{"compound": "Li3Cu2Zn4", "space_group": "P-3m1", "method": "phonons alone in PBEsol, at 300 K", "mean free path of electrons at 300 K [nm]": 13.8}
{"compound": "Sc5MgO8", "space_group": "R-3m", "method": "phonons alone in r²SCAN, at 300 K", "mean free path of electrons at 300 K [nm]": 4.4}